Simulation summary

uranium metal (U) [#63] was studied in r2SCAN, where its interband ε2 (3 eV) equals 29 and its interband ε2 (5 eV) equals 14.

La2Pt4Al3Si [P-4m2] was studied in r2SCAN, where its interband ε2 (3 eV) equals 7.9 and its interband ε2 (5 eV) equals 8.6.

Within r2SCAN, Fe3Co5 [I4mm] is found to have an interband ε2 (3 eV) of 18 and an interband ε2 (5 eV) of 4.9.

Within r2SCAN, Mg2In [#2] is found to have an interband ε2 (3 eV) of 5.5 and an interband ε2 (5 eV) of 0.99.

TiNiCu [#107] was studied in r2SCAN, where its interband ε2 (3 eV) equals 27 and its interband ε2 (5 eV) equals 8.9.

Within r2SCAN, Sc3RuZn8 [P3m1] is found to have an interband ε2 (3 eV) of 16 and an interband ε2 (5 eV) of 9.1.

Within r2SCAN+U, CaPd3V4O12 [#148] is found to have an interband ε2 (0.5 eV) of 4.7, an interband ε2 (0.75 eV) of 9.7, an interband ε2 (1 eV) of 12, an interband ε2 (1.25 eV) of 9.9, an interband ε2 (1.5 eV) of 7.5 and an interband ε2 (2 eV) of 4.9.

Within r2SCAN, Mg4Ag5Au [#12] is found to have an interband ε2 (3 eV) of 4.1 and an interband ε2 (5 eV) of 3.2.

Within r2SCAN, MgHf3Mn2 [#123] is found to have an interband ε2 (3 eV) of 23 and an interband ε2 (5 eV) of 8.4.

Ti4Sn2BN [P-3m1] was studied in r2SCAN, where its interband ε2 (0.5 eV) equals 53, its interband ε2 (0.75 eV) equals 30, its interband ε2 (1 eV) equals 23, its interband ε2 (1.25 eV) equals 24, its interband ε2 (1.5 eV) equals 19 and its interband ε2 (2 eV) equals 23.

Within r2SCAN, La4PtGa3 [Pmm2] is found to have an interband ε2 (0.5 eV) of 68, an interband ε2 (0.75 eV) of 55, an interband ε2 (1 eV) of 35, an interband ε2 (1.25 eV) of 28, an interband ε2 (1.5 eV) of 23 and an interband ε2 (2 eV) of 20.

Y3RhAg2 [P-3m1] was studied in r2SCAN, where its interband ε2 (0.5 eV) equals 48, its interband ε2 (0.75 eV) equals 31, its interband ε2 (1 eV) equals 23, its interband ε2 (1.25 eV) equals 13, its interband ε2 (1.5 eV) equals 9.7 and its interband ε2 (2 eV) equals 7.6.

Within r2SCAN, La2Ag4Zn3Ga [#115] is found to have an interband ε2 (3 eV) of 5.4 and an interband ε2 (5 eV) of 6.3.

Within r2SCAN, Y2Pd4InAl [#164] is found to have an interband ε2 (0.5 eV) of 98, an interband ε2 (0.75 eV) of 32, an interband ε2 (1 eV) of 20, an interband ε2 (1.25 eV) of 13, an interband ε2 (1.5 eV) of 11 and an interband ε2 (2 eV) of 7.7.

Within r2SCAN, neodymium hexaboride (NdB6) [#221] is found to have an interband ε2 (0.5 eV) of 8.3, an interband ε2 (0.75 eV) of 2.2, an interband ε2 (1 eV) of 0.84, an interband ε2 (1.25 eV) of 0.48, an interband ε2 (1.5 eV) of 0.49 and an interband ε2 (2 eV) of 0.55.

LaPd5 [#65] was studied in r2SCAN, where its interband ε2 (0.5 eV) equals 33, its interband ε2 (0.75 eV) equals 27, its interband ε2 (1 eV) equals 23, its interband ε2 (1.25 eV) equals 25, its interband ε2 (1.5 eV) equals 25 and its interband ε2 (2 eV) equals 20.

Hf2ZnN [Cmcm] was studied in r2SCAN, where its interband ε2 (0.5 eV) equals 29, its interband ε2 (0.75 eV) equals 35, its interband ε2 (1 eV) equals 33, its interband ε2 (1.25 eV) equals 27, its interband ε2 (1.5 eV) equals 21 and its interband ε2 (2 eV) equals 22.

Within r2SCAN, ZrPtAl [#190] is found to have an interband ε2 (3 eV) of 12 and an interband ε2 (5 eV) of 11.

YSn3 [#63] was studied in r2SCAN, where its interband ε2 (3 eV) equals 15 and its interband ε2 (5 eV) equals 6.9.

Ba2Sc2Sb2S [#139] was studied in r2SCAN+rVV10, where its interband ε2 (3 eV) equals 9.8 and its interband ε2 (5 eV) equals 6.6.

Within r2SCAN, YV6Ge6 [#71] is found to have an interband ε2 (0.5 eV) of 57, an interband ε2 (0.75 eV) of 50, an interband ε2 (1 eV) of 45, an interband ε2 (1.25 eV) of 33, an interband ε2 (1.5 eV) of 23 and an interband ε2 (2 eV) of 16.

Within r2SCAN, Ba3In4Ge4 [#71] is found to have an interband ε2 (3 eV) of 17 and an interband ε2 (5 eV) of 5.1.

Within r2SCAN, CaAgAu2Ga [#119] is found to have an interband ε2 (3 eV) of 4.9 and an interband ε2 (5 eV) of 4.7.

Within r2SCAN, V6PtGe [#200] is found to have an interband ε2 (3 eV) of 19 and an interband ε2 (5 eV) of 9.3.